{"compound": "Ni2In3", "space_group": "P-3m1", "method": "PET-OMAD-S (machine-learned potential)", "volume of the unit cell [Å³]": 86.82, "number of atoms in the cell": 5}
{"compound": "In2AsSb", "space_group": "I-42d", "method": "DFT (LDA)", "conventional cell volume [Å³]": 492.1, "number of formula units Z": 4, "volume per atom [Å³]": 30.76}
{"compound": "ZrMg2Ga", "space_group": "I4/mmm", "method": "OFR2", "volume of the unit cell (Z = 2) [Å³]": 160.2}
{"compound": "K3DyF6", "space_group": "P6_3/mmc", "method": "DFT (r2SCAN)", "volume of the unit cell (Z = 2) [Å³]": 431.2}
{"compound": "AlIn3NP3", "space_group": "Cm", "method": "PET-MAD-S 1.6 (machine-learned potential)", "unit cell volume (Z = 2) [Å³]": 340.7, "volume per atom [Å³]": 21.29}
{"compound": "α-bismuth orthotantalate", "method": "r2SCAN0", "conventional cell volume (Z = 4) [Å³]": 327.4}
{"compound": "MoNiAl4", "space_group": "I4/mmm", "method": "SevenNet-l3i5 (machine-learned potential)", "volume of the conventional unit cell (12 atoms) [Å³]": 206.3}
{"compound": "elemental silicon", "method": "DFT-PBEsol", "cell volume (8 atoms) [Å³]": 162.1}
{"compound": "BeZnSeTe", "space_group": "R3m", "method": "MACE-MPA-0 (machine-learned potential)", "volume of the conventional unit cell (hexagonal axes) [Å³]": 279.1, "number of atoms in the cell": 12}
{"compound": "WMo15", "space_group": "Pm-3m", "method": "hybrid DFT (HSE06)", "cell volume (16 atoms) [Å³]": 246.7, "volume per atom [Å³]": 15.42}
{"compound": "Ag2HgSiTe2Se2", "space_group": "C2", "method": "HSEsol", "volume of the conventional unit cell (Z = 2) [Å³]": 439.8, "volume per atom [Å³]": 27.49}
{"compound": "PdSi", "space_group": "Pmmn", "method": "DFT (LDA)", "unit cell volume (Z = 2) [Å³]": 54.78}
{"compound": "Nb2WMoO8", "space_group": "Pmmm", "method": "MACE-MPA-0 (machine-learned potential)", "remark": "doubtful: it relaxed to a cell whose proportions differ from the given one's by over 8%", "unit cell volume (12 atoms) [Å³]": 150.1}
{"compound": "D019 La3Al", "method": "hybrid DFT (HSE06)", "cell volume [Å³]": 250.2, "number of atoms in the cell": 8}
{"compound": "AgLiSe", "space_group": "P4/mmm", "method": "PET-OMAD-S (machine-learned potential)", "volume of the conventional unit cell [Å³]": 68.93, "number of formula units Z": 1}
{"compound": "Mg2NiP", "space_group": "Amm2", "method": "DFT (r2SCAN)", "cell volume V (Z = 2) [Å³]": 129.0}